Simulation summary

- Mg6PdSb (Amm2): DFT-PBEsol unit-cell volume 330.4 Å³, number of atoms in the cell 16
- LaLuCu2O6 (R32): SevenNet-0 (machine-learned potential) volume of the conventional unit cell (hexagonal axes) 337.2 Å³, number of formula units Z 3, volume per atom 11.24 Å³
- SrHF (F-43m): PBE+D3(BJ) unit cell volume (12 atoms) 197.5 Å³
- Ta2Al3Pb (Fmmm): DFT-PBEsol cell volume V (Z = 4) 525.0 Å³
- Rb2NaIrCl6 (Fm-3m): DFT-r2SCAN cell volume V 1044 Å³, number of formula units Z 4
- Sc2TiCo3 (P2/m): DFT-r2SCAN (remark: doubtful) cell volume V 88.25 Å³, number of atoms in the cell 6
- RbAgCdTe2 (I-4m2): DFT-r2SCAN cell volume (10 atoms) 327.2 Å³
- Hf3V8Cr (P3m1): DFT-r2SCAN conventional cell volume 192.2 Å³, number of atoms in the cell 12, volume per atom 16.02 Å³
- BaEu4Y4 (I4/mmm): DFT-PBEsol unit cell volume 624.4 Å³, number of atoms in the cell 18
- MgHfPtZn (F-43m): optB86b-vdW unit cell volume (16 atoms) 269.9 Å³
- Al6As5Sb (Pm): DFT-PBEsol cell volume V 287.0 Å³, number of formula units Z 1, volume per atom 23.92 Å³
- YScGa2N4 (P2/m): DFT-PBE volume of the unit cell (8 atoms) 92.30 Å³